First-principles data

AsTe$_{3}$Y(001) surface (P2$_{1}$/m) by r²SCAN+rVV10 => surface energy 0.14 J/m2